Ti4Ru5Ga in P4/mmm; GGA-PBEsol; cell volume V (Z = 1) 139.9 Å³
Ti11Rh4Zn9 in Cmmm; r²SCAN; cell volume V (Z = 2) 741.1 Å³
Sr23PtNb4O32 in Cm; r²SCAN; cell volume V (120 atoms) 2080 Å³; volume per atom 17.33 Å³
LiZn2BO4 in I-42m; r²SCAN; cell volume V (Z = 2) 152.0 Å³
NdBi2CuO4Cl2 in I-4m2; HSE; cell volume V (20 atoms) 359.2 Å³
GaAlAs2 in P3m1; GFN1-xTB (tight binding); cell volume V (4 atoms) 91.24 Å³
Zn2SnTe4 in I-4; WC; cell volume V (Z = 2) 428.3 Å³
Y2C2IBr in Cm; DFT-LDA; cell volume V (12 atoms) 258.4 Å³; volume per atom 21.53 Å³
BAlN2 in R-3m; GGA-PBEsol; cell volume V (hexagonal axes, Z = 3) 81.49 Å³
BaSrF2 in R-3m; r²SCAN; cell volume V (hexagonal axes) 340.8 Å³; number of formula units Z 3
SC16 gallium(III) arsenide; GGA-PBE; cell volume V (16 atoms) 353.2 Å³
K3Ba6SbAs2O3 in C2/m; MACE-MPA-0 (machine-learned potential); cell volume V 905.6 Å³; number of atoms in the cell 30
CAsOF7 in P2_1/m; rev-vdW-DF2; cell volume V (Z = 2) 280.6 Å³
Bi2SnO5 in Cmc2_1; MACE-MPA-0 (machine-learned potential); cell volume V 530.1 Å³; number of formula units Z 4
TiAl4 in R-3m; EAM (force field); cell volume V (hexagonal axes) 246.8 Å³; number of atoms in the cell 15
CuGaSi2N4 in Pc; r²SCAN; cell volume V (Z = 2) 161.8 Å³